Calculated properties

Ga3AlP4 (Pmm2) | PBEsol | frequency of the lowest Γ-point optical mode (negative values denote imaginary frequencies): 90.79 cm^-1 | average lattice thermal conductivity at room temperature: 46.66 W/m·K | isotopically pure lattice thermal conductivity κ_pure at room temperature, averaged over x, y and z: 47.99 W/m·K
cubic CdSe (110) on a polar orthorhombic ZrO2 (110) substrate | r²SCAN+rVV10 with HSE06 band edges | barrier height for holes going from CdSe to ZrO2: 1.96 eV | barrier height for electrons going from ZrO2 to CdSe: -2.15 eV
Fe3PtNi3 (I4mm), (100) surface plane, slab thickness = 5.1 Å | r2SCAN (remark: doubtful: the cells may differ in a second way, such as a distortion that only some of them made, so their differences needn't come from the stated change) | surface energy per unit area: 2.23 J/m²
Hf2V3Mn (R-3m) | r2SCAN | enthalpy of formation: -0.10 eV/atom